Computed values

Task: estimate the DFT (r2SCAN) result for F2KN3P2 (P-31m, No. 162).
Answer: cell volume V (Z = 2) 232.5 Å³ and volume per atom 14.53 Å³

Q: What does PET-OMat-S (machine-learned potential) give for PdNiGe (Pmn21) (remark: doubtful: it relaxed to a cell whose proportions differ from the given one's by over 8%)?
A: The cell volume V is 167.7 Å³ and the number of atoms in the cell is 12.

Q: What does DFT (r2SCAN) give for Al2As4Ga4PSb (Cm, No. 8)?
A: The conventional cell volume is 560.4 Å³ and the number of atoms in the cell is 24.

Q: What does DFT-PBEsol give for C4SiTi2W (P3m1, No. 156)?
A: The conventional cell volume is 97.31 Å³, the number of atoms in the cell is 8 and the volume per atom is 12.16 Å³.

Task: estimate the Stillinger-Weber (force field) result for CdZnS2 (Cm).
Answer: unit cell volume 355.1 Å³, number of formula units Z 4 and volume per atom 22.19 Å³

Task: estimate the r²SCANh result for BiF16KNb4O4 (Pnn2, No. 34).
Answer: unit cell volume 872.0 Å³ and number of atoms in the cell 52

Task: estimate the DFT (r2SCAN) result for CoRuW (Ima2, No. 46).
Answer: unit-cell volume 159.0 Å³ and number of atoms in the cell 12

Task: estimate the vdW-DF-cx result for D024 HfPd3 (P6_3/mmc, No. 194).
Answer: conventional cell volume 248.3 Å³ and number of formula units Z 4

Task: estimate the DFT-PBE result for CuLaNi4 (P-6m2, No. 187).
Answer: volume of the unit cell 88.96 Å³ and number of atoms in the cell 6

Task: estimate the DFT (r2SCAN) result for Ta2MoBeB5 (C2).
Answer: volume of the conventional unit cell (Z = 2) 165.4 Å³

Task: estimate the r²SCAN+rVV10 result for β-BH4K.
Answer: volume of the conventional unit cell (12 atoms) 139.4 Å³

Task: estimate the hybrid DFT (HSE06) result for ZrSc7Sb4 (I-42m).
Answer: conventional cell volume 553.2 Å³ and number of atoms in the cell 24